Sc3GaO6 [R-3], (14-50)-oriented surface, O termination above Sc3O5, from the bulk band edges
functional: HSE06
valence band maximum below the vacuum level: 7.03 eV